First-principles data

compound, space group, functional, result
SiGeO4, P6_3mc, MACE-MPA-0+D3(BJ) (machine-learned potential), unit cell volume (12 atoms) 228.9 Å³
Al, Fm-3m, LAK, unit cell volume 63.28 Å³; number of atoms in the cell 4
BiAgLi2, Cmcm, PBE, unit cell volume 348.9 Å³; number of atoms in the cell 16
CuAg, P2_1/m, PBEsol, unit cell volume (Z = 4) 113.0 Å³